Compound; Symmetry; Theory; Remark; Result
Co2 Rh1 Ru1; P3m1; PET-OMat-S (machine-learned potential); -; "conventional cell volume 50.37 Å³; number of atoms in the cell 4"
Po1 Se4 Te1; P2/m; BEEF-vdW; -; "volume of the conventional unit cell 382.3 Å³; number of formula units Z 2"
C₃H₆Cl₆Si₃; P1̄; HSE06+D3(BJ); -; "volume of the unit cell 602.0 Å³; number of atoms in the cell 36"
Al1 In1 N3 Y1; Imm2; PET-OMAD-S (machine-learned potential); -; unit cell volume (Z = 2) 141.6 Å³
Ti4SSe4Te3; Pm; rVV10; -; "unit cell volume 290.6 Å³; number of formula units Z 1"
B4 C1 Sc1 Ta4; Immm; GGA-PBE; -; "cell volume V (20 atoms) 233.6 Å³; volume per atom 11.68 Å³"
Ga2 La1 Zn4; Cmmm; PET-OMat-S (machine-learned potential); -; unit-cell volume (Z = 2) 259.9 Å³
Cd1 In2 O6 Sn1; P6̄m2; MACE-MPA-0 (machine-learned potential); -; "conventional cell volume 144.5 Å³; number of formula units Z 1"
As1 Bi2 Hf6; P6̄2m; GGA-PBEsol; -; "unit cell volume (9 atoms) 191.2 Å³; volume per atom 21.24 Å³"
O6 V2 Zn1; C2/c; r²SCAN; -; "unit cell volume 370.4 Å³; number of formula units Z 4"
Ni4 O1 Se3; I4̄2m; r2SCAN+rVV10; -; volume of the conventional unit cell (Z = 2) 247.9 Å³
Cd2Hg2SeTe3; P3m1; GGA-PBEsol; -; "cell volume 263.3 Å³; number of formula units Z 1"
LiMnF4; R3; r2SCAN+U; -; cell volume V (hexagonal axes, Z = 9) 605.3 Å³
Al1 O3 Ti1; R3c; r²SCAN; -; "cell volume (hexagonal axes) 285.1 Å³; number of atoms in the cell 30"
Cr1 Ni1 O4; Cmcm; GGA-PBEsol; -; unit cell volume (Z = 4) 265.9 Å³
SnGe5N8; Pm; GGA-PBEsol; -; "unit cell volume 182.3 Å³; number of atoms in the cell 14"
C1 N1 Nb1 Ti1; R3m; GGA-PBEsol; -; unit-cell volume (hexagonal axes, Z = 3) 122.4 Å³
Cs2 O6 Po1 U1; Fm3̄m; r²SCAN; -; "volume of the conventional unit cell 679.2 Å³; number of atoms in the cell 40; volume per atom 16.98 Å³"
F6 Ga1 Rb1 Tl2; Fm3̄m; r²SCAN; -; "unit cell volume 726.0 Å³; number of atoms in the cell 40"
P1 Ta1; P6̄m2; WC; -; "cell volume V 31.22 Å³; number of formula units Z 1; volume per atom 15.61 Å³"
Hf1 S3 Sr1; P3m1; PET-MAD-S 1.6 (machine-learned potential); -; unit cell volume (Z = 1) 117.5 Å³
As2 Hf1 Ti3; Pmn2₁; r²SCAN; -; "volume of the conventional unit cell 199.8 Å³; number of formula units Z 2"
vacancy-ordered double perovskite Cs₂TeCl₆; -; GGA-PBE; -; unit cell volume (Z = 4) 1279 Å³
Mo1 Ti2 Zn3; P4/mmm; GGA-PBEsol; -; "unit-cell volume 87.15 Å³; number of atoms in the cell 6"
F3 Li1 Pb1; P4mm; r²SCAN; -; "volume of the conventional unit cell 61.25 Å³; number of formula units Z 1; volume per atom 12.25 Å³"
Al1 Ga2 In1 O6; Cm; GGA-PBEsol; -; "unit-cell volume 214.7 Å³; number of formula units Z 2"
BaSrCrTaO6; F-43m; MACE-MPA-0 (machine-learned potential); not the ground state; unit-cell volume (40 atoms) 530.0 Å³
Ag8 Cu2 Mn1; C2/m; GGA-PBEsol; -; "volume of the unit cell 341.9 Å³; number of formula units Z 2"
Ge3 Ni2 Y1; I4/mmm; r²SCAN; -; "cell volume (Z = 4) 392.2 Å³; volume per atom 16.34 Å³"
Al1 Mo1 P1; P4/nmm; r²SCAN; -; "unit-cell volume (6 atoms) 83.94 Å³; volume per atom 13.99 Å³"
Cd3 S3 Se2 Zn2; Cm; Stillinger-Weber (force field); -; "unit cell volume 476.5 Å³; number of formula units Z 2"
Hg3 Mg1 Se3 Te1; Pmm2; DFT-LDA; -; "unit cell volume 228.9 Å³; number of formula units Z 1; volume per atom 28.62 Å³"